First-principles data

compound	symmetry	method	remark	net moment [μB per atom]
Hf₄Se	I4̄2d	r2SCAN	-	0.00
CrTi(PO₄)₃	P1	r²SCAN+U	-	0.06
MnH2I4	P-1	r²SCAN+U+rVV10	-	0.00
Fe4Se5	Cmcm	r2SCAN	not the ground state; doubtful: it relaxed to a cell whose proportions differ from the given one's by over 8%	1.53